First-principles data

We ran r²SCAN on Mg3AgIn in Pm-3m and found that its states at the Fermi level per eV per atom of its element (Ag 4d) is 0.031, its states at the Fermi level per eV per atom of its element (In 5s) is 0.077 and its states at the Fermi level per eV per atom of its element (In 5p) is 0.46.
When LaY2In in Imm2 is calculated with r²SCAN, the energy of formation is -0.30 eV/atom.
We ran GGA-PBEsol on Cd4InO5 in I4/m and found that its energy of formation is -1.10 eV/atom.
We ran r2SCAN+rVV10 on CaYSb in I4/mmm and found that its field gradient Vzz (Sb) is -1.44 ×10²¹ V/m², its field gradient's asymmetry (Sb) is 0.00, its quadrupole coupling size (Sb) is 18.9 MHz and its highest NQR line (Sb) is 5.67 MHz.
We ran r²SCAN on YSeCl in Pmmn and found that its energy of formation is -2.39 eV/atom.
We ran r2SCAN+rVV10 on Pd2RhTe6 in P-31m and found that its layer strain when freed is -4.0 %, its layer spacing in the crystal is 5.20 Å and its shortest contact between layers is 3.38 Å.
When NaAgPtF6 in P-31c is calculated with r²SCAN, the field gradient Vzz (Na) is 0.66 ×10²¹ V/m², the field gradient's asymmetry (Na) is 0.00, the quadrupole coupling size (Na) is 1.67 MHz, the highest NQR line (Na) is 0.835 MHz, the field gradient Vzz (Ag) is 0.84 ×10²¹ V/m² and the field gradient's asymmetry (Ag) is 0.00.
When Zr2N in P42/mnm is calculated with r²SCAN, the energy given off on taking up solid Mg is 0.00 eV per Mg atom and the mass that the first step takes up as Mg is 0.0 %.